Simulation summary

Ga2RuSr2 (C2/m, monoclinic) by r²SCAN → Ru–Ga nearest-neighbor distance 2.49 Å, Sr–Ga nearest-neighbor distance 3.16 Å, Sr–Ru nearest-neighbor distance 3.22 Å
NbPt6Sn (P4/mmm) by rMS-RPBEl (remark: doubtful: it includes the strain energy of another functional's geometry) → formation energy from the elements -0.5 eV/atom
beta-gallium(III) oxide (C2/m, monoclinic), vacancy–nitrogen defect pair (VGa–NO) by HSE06 (remark: N_O–v_Ga can rearrange into a lower defect; v_Ga can rearrange into a lower defect) → Eb (isolated defects minus complex) for (N(O)-V(Ga))^{-3} formed from N(O)^{0} + V(Ga)^{-3} -0.16 eV
CdI2-type magnesium iodide (10-11), top layer I, then Mg by r2SCAN+rVV10 → outward shift δz of outer I atoms with respect to mid-slab 0.02 Å
Bi2Te3-type In2Te3 (R-3m), +1.5% uniaxial strain along [11-20] by rVV10 → density of electronic states g(E) within roughly 0.2 eV on either side of the Fermi level 0.316 states/eV per atom, strain energy per atom 1.059 meV/atom, σ_uniaxial (tensile > 0) 0.685 GPa
CsH4NO (P21/c, monoclinic) by r2SCAN+rVV10 → modulus of rigidity 12.5 GPa, E-modulus 32.2 GPa, ν 0.28, ρ 3.52 g/cm^3, bulk modulus of elasticity 24.7 GPa, universal elastic anisotropy (AU) 0.24
In5La4Sr (P4/mmm, tetragonal) by r²SCAN → partial DOS of Sr 4d states at EF per eV and Sr atom 0.42, partial DOS of La 5d states at EF per eV and La atom 0.62, partial DOS of La 4f states at EF per eV and La atom 0.067, partial DOS of In 5s states at EF per eV and In atom 0.040, partial DOS of In 5p states at EF per eV and In atom 0.27
Ho3InN (Pm-3m, cubic) by r²SCAN → avg. Im ε_inter for λ from 800 to 2500 nm 3.4